DFT results

| Formula | Space group | Theory | Result |
|---|---|---|---|
| La3Pd7Ga4 | C2/m | r2SCAN meta-GGA | unscreened plasma energy of the conduction electrons 3.30 eV; lowest bare plasma energy over all polarisations 2.49 eV; energy of the lowest-lying plasmon 12.45 eV; localized surface plasmon resonance quality factor −ε1/ε2 at 633 nm 0.05; total solar absorptance of an opaque surface 42 %; fraction of daylight transmitted by a 10-nm-thick film 29 % |
| Ir2AuBe3 | P4/mmm | r2SCAN meta-GGA | unscreened plasma energy of the conduction electrons 6.63 eV; lowest bare plasma energy over all polarisations 5.33 eV; energy of the lowest-lying plasmon 23.34 eV; localized surface plasmon resonance quality factor −ε1/ε2 at 633 nm 0.35; total solar absorptance of an opaque surface 37 %; fraction of daylight transmitted by a 10-nm-thick film 38 % |
| YAgZn4 | P6/mmm | r2SCAN meta-GGA | unscreened plasma energy of the conduction electrons 5.88 eV; lowest bare plasma energy over all polarisations 5.52 eV; energy of the lowest-lying plasmon 12.73 eV; localized surface plasmon resonance quality factor −ε1/ε2 at 633 nm 1.4; total solar absorptance of an opaque surface 30 %; fraction of daylight transmitted by a 10-nm-thick film 43 % |
| Ti3MnIr2 | P4/mmm | r2SCAN meta-GGA | unscreened plasma energy of the conduction electrons 3.87 eV; lowest bare plasma energy over all polarisations 2.56 eV; energy of the lowest-lying plasmon 13.27 eV; total solar absorptance of an opaque surface 43 %; fraction of daylight transmitted by a 10-nm-thick film 14 %; width of the photon-energy range with hyperbolic dispersion 0.00 eV |
| SrYIr4 | F-43m | r2SCAN meta-GGA | unscreened plasma energy of the conduction electrons 3.39 eV; energy of the lowest-lying plasmon 7.09 eV; localized surface plasmon resonance quality factor −ε1/ε2 at 633 nm 0.43; total solar absorptance of an opaque surface 32 %; fraction of daylight transmitted by a 10-nm-thick film 15 %; average interband contribution to Im(ε) in the 800–2500 nm range 56 |
| HfTaRu2 | P4/mmm | r2SCAN meta-GGA | unscreened plasma energy of the conduction electrons 5.02 eV; energy of the lowest-lying plasmon 15.85 eV; total solar absorptance of an opaque surface 46 %; fraction of daylight transmitted by a 10-nm-thick film 21 %; width of the photon-energy range with hyperbolic dispersion 0.00 eV; average interband contribution to Im(ε) in the 800–2500 nm range 28 |
| La2Pt15Au2 | R-3m | r2SCAN meta-GGA | unscreened plasma energy of the conduction electrons 3.49 eV; lowest bare plasma energy over all polarisations 3.30 eV; energy of the lowest-lying plasmon 23.15 eV; localized surface plasmon resonance quality factor −ε1/ε2 at 633 nm 0.30; total solar absorptance of an opaque surface 34 %; fraction of daylight transmitted by a 10-nm-thick film 21 % |
| Ru4RhPt | C2/m | r2SCAN meta-GGA | unscreened plasma energy of the conduction electrons 7.12 eV; lowest bare plasma energy over all polarisations 6.46 eV; energy of the lowest-lying plasmon 9.64 eV; localized surface plasmon resonance quality factor −ε1/ε2 at 633 nm 0.66; total solar absorptance of an opaque surface 20 %; fraction of daylight transmitted by a 10-nm-thick film 7 % |